First-principles data

r2SCAN predicts that SrMg2Pd2 (I4/mmm, #139) has an ε′(633 nm) of -11 and an imaginary relative permittivity (2nk) at 633 nm of 11. r2SCAN predicts that Sr2Au12Zn5 (R-3m, #166) has an ε′(633 nm) of -17 and an imaginary relative permittivity (2nk) at 633 nm of 9.9. r2SCAN predicts that Mg2Ni3Sn (P63/mmc, #194) has an ε′(633 nm) of -7.8 and an imaginary relative permittivity (2nk) at 633 nm of 13. r2SCAN gives Ba2PdZn3 (Fmmm, #69) an ε′(633 nm) of -11 and an imaginary relative permittivity (2nk) at 633 nm of 11. r2SCAN gives AcRu2Si2 (I4/mmm) an ε′(633 nm) of 6.5 and an imaginary relative permittivity (2nk) at 633 nm of 15. r2SCAN predicts that La2PdCuAs2O2 (P-4m2, #115) has an ε′(633 nm) of 8.2 and an imaginary relative permittivity (2nk) at 633 nm of 1.0. r2SCAN gives ScTaRu2 (P4/mmm, #123) an ε′(633 nm) of 18 and an imaginary relative permittivity (2nk) at 633 nm of 27. r2SCAN predicts that MgPdAgAl (F-43m, #216) has an ε′(633 nm) of -8.3 and an imaginary relative permittivity (2nk) at 633 nm of 2.1.